Computed values

Within r2SCAN+U, at 0 K, by one route, FeSbO$_3$ in Cmc2$_1$ is found to have a spontaneous polarisation of 138.9 μC/cm².
RbO$_3$ in P2$_1$ was studied in r²SCAN, where its spontaneous polarisation equals 12.3 μC/cm², its switching barrier upper bound equals 30.8 meV/atom, its polar well depth upper bound equals 17.8 meV/atom, its ideal switching field upper bound equals 87.0 MV/cm and its non-polar reference's energy above the crystal equals 17.8 meV/atom.